First-principles data

[r2SCAN meta-GGA] PbSnZnSe3 (I4mm): volume of the unit cell = 315.1 Å³, number of formula units Z = 2
[GGA-PBEsol] ZrSn3O8 (I-42m): volume of the unit cell = 273.5 Å³, number of atoms in the cell = 24
[r2SCAN meta-GGA] Sc3MgN (Pm-3m): volume of the unit cell = 91.85 Å³, number of atoms in the cell = 5
[TM] PtRhSi (F-43m): volume of the conventional unit cell = 176.3 Å³, number of atoms in the cell = 12
[rev-vdW-DF2] SnGeSTe (Pm): volume of the conventional unit cell = 211.3 Å³, number of atoms in the cell = 8
[r2SCAN+rVV10] Rb5AuCl4 (I4/mmm): unit cell volume = 721.2 Å³, number of formula units Z = 2
[r2SCAN meta-GGA] YPdPb (P-62m): unit cell volume (Z = 3) = 204.0 Å³
[r2SCAN meta-GGA] HgGa4Sb4Te (R3m): volume of the unit cell (hexagonal axes) = 900.6 Å³, number of formula units Z = 3